First-principles data

Compound; Symmetry; Theory; Result
BiSbSe3; P2_1/m; DFT-PBEsol; cell volume V (10 atoms) 292.9 Å³
Sr2BiSbO6; R-3; SevenNet-0 (machine-learned potential); "cell volume (hexagonal axes, Z = 3) 458.7 Å³; volume per atom 15.29 Å³"
YAlO3; Pmc21; hybrid DFT (HSE06); "cell volume V 109.1 Å³; number of atoms in the cell 10; volume per atom 10.91 Å³"
Al3GaP3As; P3m1; mBEEF; "unit cell volume 167.8 Å³; number of formula units Z 1; volume per atom 20.98 Å³"
intermetallic SrLa4Mg; P4/mmm; DFT-PBEsol; "conventional cell volume 211.2 Å³; number of atoms in the cell 6; volume per atom 35.21 Å³"
SiCAs2; Pmn2_1; rev-vdW-DF2; unit cell volume (Z = 2) 139.0 Å³
SrZnSb2; P4/nmm; DFT (r2SCAN); unit cell volume (Z = 2) 224.0 Å³
intermetallic Ti3NbCo12; Cmmm; TPSS; unit cell volume (32 atoms) 361.0 Å³
GeSn2SSe2; P3m1; DFT (LDA); "cell volume 139.3 Å³; number of formula units Z 1; volume per atom 23.22 Å³"
lead zinc telluride PbZn3Te4; P-43m; AM05+U; "volume of the unit cell 258.7 Å³; number of atoms in the cell 8"
titanium nitride; R3m; hybrid DFT (HSE06); "volume of the unit cell (hexagonal axes, Z = 6) 113.2 Å³; volume per atom 9.434 Å³"
cesium auride; Pm-3m; DFT-PBEsol; "cell volume 72.50 Å³; number of atoms in the cell 2"
intermetallic Ca3Pt3CdPb; R-3m; DFT-PBEsol; conventional cell volume (hexagonal axes, 24 atoms) 552.2 Å³
magnesium aluminum vanadium oxide Mg2AlVO6; Cc; DFT-PBE; volume of the unit cell (40 atoms) 469.0 Å³
magnesium zinc cadmium telluride Mg3ZnCd2Te6; P31m; DFT (r2SCAN); "cell volume 400.3 Å³; number of formula units Z 1"
intermetallic Hf2ReAu; Fm-3m; r2SCAN+rVV10; unit cell volume (16 atoms) 290.1 Å³